First-principles data

Formula  Symmetry  Method  Remark  Result
Bi2 S1 Se2  Immm, orthorhombic  HSE06+SOC  -  carrier concentration n = p in the undoped material at room temperature 2.9e+17 cm^-3; carrier concentration n = p in the undoped material at 600 K 4.1e+18 cm^-3; carrier concentration n = p in the undoped material at 900 K 1.7e+19 cm^-3
CaWON2  P1  r2SCAN+SOC  The undoped crystal's own electrons and holes change the coefficient by 10 μV/K or more up to 10¹⁸ per cm³ at 900 K, and the second set's often at heavier doping and lower temperature too. Those values hang on the gap, and on giving electrons and holes the same relaxation time. r2SCAN usually makes a gap too narrow. HSE06 gives these bands a gap of 1.62 eV  carrier concentration n = p in the undoped material at 600 K 6.3e+15 cm^-3; carrier concentration n = p in the undoped material at 900 K 3.7e+17 cm^-3
CuAu-ordered GaAs0.5P0.5  -  HSE06+SOC  -  carrier concentration n = p in the undoped material at 900 K 5.9e+14 cm^-3
Ca3PbH2  Cmcm  r2SCAN+SOC  The undoped crystal's own electrons and holes change the coefficient by 10 μV/K or more up to 10¹⁸ per cm³ at 300 K, up to 10¹⁹ at 600 K and up to 10²⁰ at 900 K, and the second set's often at heavier doping and lower temperature too. Those values, of which some even have their sign reversed, hang on the gap, and on giving electrons and holes the same relaxation time. r2SCAN usually makes a gap too narrow. HSE06 gives these bands a gap of 0.26 eV  carrier concentration n = p in the undoped material at room temperature 4.7e+17 cm^-3; carrier concentration n = p in the undoped material at 600 K 6.2e+18 cm^-3; carrier concentration n = p in the undoped material at 900 K 2.3e+19 cm^-3